compound, symmetry, theory, remark, result
La2Ru2CPb2, "C2/m, monoclinic", PET-OMat-S (machine-learned potential), -, unit-cell volume (Z = 2) 325.5 Å³
TmMnGe, "P-62m, hexagonal", DFT-r2SCAN, -, unit cell volume 171.5 Å³; number of formula units Z 3
Ag2MnSiS3Se, "Cm, monoclinic", MACE-MPA-0 (machine-learned potential), -, volume of the unit cell (Z = 2) 361.5 Å³
LaCu2, P6/mmm, "PET-OMATPES (a learned potential that was trained on r²SCAN), at its own relaxed structure and not DFT's", -, volume of the unit cell (Z = 1) 61.77 Å³
ordered Cs0.5Rb0.5BrF6, "R-3m, rhombohedral", PET-MAD-S 1.6 (machine-learned potential), -, "volume of the unit cell (hexagonal axes, 48 atoms) 836.8 Å³; volume per atom 17.43 Å³"
TaRuFeZn, "Imm2, orthorhombic", HISS, doubtful, cell volume 113.8 Å³; number of atoms in the cell 8
NbW3SSe7, "P3m1, trigonal", rev-vdW-DF2, -, cell volume 246.6 Å³; number of atoms in the cell 12
Ni2As2O7, "P-3, trigonal", r²SCAN+rVV10, -, unit cell volume (22 atoms) 229.9 Å³
Hf4AuZn, "Cmmm, orthorhombic", HISS, -, volume of the unit cell (Z = 2) 242.3 Å³; volume per atom 20.19 Å³
Zn6Ga5SbSe16, P-4, r²SCAN+rVV10, -, unit cell volume 669.5 Å³; number of atoms in the cell 28
Ca2NiPt, "Pm-3m, cubic", DFT-r2SCAN, -, volume of the conventional unit cell (Z = 4) 327.4 Å³
KTlF2, "P4mm, tetragonal", DFT-r2SCAN, -, conventional cell volume 81.60 Å³; number of formula units Z 1; volume per atom 20.40 Å³
HfRh4Zn2Si, P4/mmm, MACE-MPA-0 (machine-learned potential), -, volume of the conventional unit cell 113.9 Å³; number of atoms in the cell 8; volume per atom 14.24 Å³
Si4SnGe3, "P-43m, cubic", DFT-PBEsol, -, unit-cell volume 180.9 Å³; number of formula units Z 1
MgZrRuIn, P4mm, PET-OMat-S (machine-learned potential), -, conventional cell volume (Z = 1) 77.77 Å³; volume per atom 19.44 Å³
BaNbO2N, P4mm, DFT-r2SCAN, -, unit-cell volume (5 atoms) 73.30 Å³; volume per atom 14.66 Å³
V2Ag3, "I4/mmm, tetragonal", MACE-MPA-0 (machine-learned potential), -, volume of the unit cell (Z = 2) 162.2 Å³
Heusler Cu2MnIn, -, rev-vdW-DF2, -, unit-cell volume (Z = 4) 233.4 Å³
LaY5Al4, "P4/mmm, tetragonal", PET-OMat-S (machine-learned potential), -, unit cell volume 258.2 Å³; number of formula units Z 1
Lu2Zr3O9, "P1, triclinic", DFT-r2SCAN, -, conventional cell volume (Z = 1) 170.7 Å³; volume per atom 12.19 Å³
Y3IrPd2Al3, "P-62m, hexagonal", PET-OMAD-S (machine-learned potential), -, cell volume (9 atoms) 172.7 Å³
Sr6IrO, "P-31m, trigonal", HISS, -, volume of the conventional unit cell (8 atoms) 324.4 Å³
RhNi2Cu2Al5, P4mm, SevenNet-l3i5 (machine-learned potential), -, volume of the conventional unit cell 128.5 Å³; number of atoms in the cell 10; volume per atom 12.85 Å³
TiNbNi4Al2, P4/mmm, PET-OMat-S (machine-learned potential), -, cell volume (8 atoms) 104.8 Å³
Li2AgBi, "F-43m, cubic", MACE-MPA-0 (machine-learned potential), -, volume of the conventional unit cell 318.1 Å³; number of atoms in the cell 16; volume per atom 19.88 Å³
cubic Ti3Sb, -, PET-OMAD-S (machine-learned potential), -, cell volume 136.7 Å³; number of formula units Z 2; volume per atom 17.09 Å³
chalcopyrite CuAlSe2, "I-42d, tetragonal", DFT-HSE06, -, volume of the conventional unit cell 350.9 Å³; number of formula units Z 4; volume per atom 21.93 Å³
LaTi2NbO7, "Cmcm, orthorhombic", MACE-MPA-0 (machine-learned potential), -, cell volume V 560.6 Å³; number of formula units Z 4
Ag3O, P-31m, DFT-r2SCAN, -, unit cell volume 121.9 Å³; number of atoms in the cell 8; volume per atom 15.24 Å³
Tb3Pt2Cd3, "P-62m, hexagonal", DFT-r2SCAN, -, unit cell volume 184.3 Å³; number of formula units Z 1
Mg2PtO4, "Imma, orthorhombic", DFT-r2SCAN, -, volume of the unit cell (Z = 4) 309.7 Å³
Ti2WPt3, P3m1, DFT-PBEsol, -, unit cell volume 91.59 Å³; number of atoms in the cell 6; volume per atom 15.26 Å³